Calculated properties

r2SCAN+rVV10 predicts that the cesium calcium aluminum telluride CsCaAlTe3 (Cmcm) has a cell volume of 895.4 Å³ and a number of formula units Z of 4.
revPBE0 predicts that Br5CrLi2O (Cm) (remark: doubtful: it relaxed to a cell whose proportions differ from the given one's by over 8%) has a volume of the conventional unit cell (18 atoms) of 581.0 Å³.
r2SCAN+rVV10 gives the barium aluminum bismuth arsenide Ba2AlBiAs (P2_1/m) a volume of the unit cell (Z = 2) of 362.2 Å³.
DFT (r2SCAN) gives the Ba-Mg-Au compound BaMgAu (P4/nmm) a unit-cell volume of 182.7 Å³ and a number of formula units Z of 2.
DFT (r2SCAN) predicts that ZrTi2Ni9 (R3m) has a unit cell volume (hexagonal axes, Z = 3) of 427.3 Å³ and a volume per atom of 11.87 Å³.
SevenNet-l3i5 (machine-learned potential) predicts that HfO8Si3 (P2/m) has a cell volume V (12 atoms) of 109.4 Å³.
DFT (r2SCAN) gives CaIn6 (P4/nbm) a volume of the conventional unit cell of 383.0 Å³, a number of atoms in the cell of 14 and a volume per atom of 27.36 Å³.
MACE-MPA-0 (machine-learned potential) gives the cerium copper silicide CeCu2Si2 (I4/mmm) a unit cell volume (10 atoms) of 165.1 Å³.
DFT-PBEsol predicts that La2CaAl (P4/mmm) (remark: doubtful: it relaxed to a cell whose proportions differ from the given one's by over 8%) has a cell volume V of 130.0 Å³ and a number of atoms in the cell of 4.
SevenNet-0 (machine-learned potential) gives AsC2CdTa4 (P-6m2) a unit cell volume of 122.3 Å³, a number of formula units Z of 1 and a volume per atom of 15.29 Å³.
DFT-PBEsol predicts that the Co-Zn-Sn-Pb compound Co6Zn3SnPb2 (Immm) has a volume of the unit cell of 322.2 Å³, a number of atoms in the cell of 24 and a volume per atom of 13.42 Å³.
DFT (r2SCAN) predicts that W15NiRu48 (Fmm2) has a conventional cell volume of 3579 Å³ and a number of atoms in the cell of 256.
DFT-PBEsol predicts that the Cu-Al compound CuAl5 (P2/m) has a unit cell volume (6 atoms) of 91.44 Å³.
PET-OMat-S (machine-learned potential) predicts that Li2Rb2SSe (P4mm) has a cell volume (6 atoms) of 154.0 Å³.
CHGNet 0.3.0 (machine-learned potential) gives the manganese titanium tin oxide MnTi2SnO6 (R3) a unit-cell volume (hexagonal axes) of 356.0 Å³ and a number of atoms in the cell of 30.
HSE06+D3 predicts that LuCl3 (R-3) has a cell volume V (hexagonal axes) of 669.8 Å³, a number of atoms in the cell of 24 and a volume per atom of 27.91 Å³.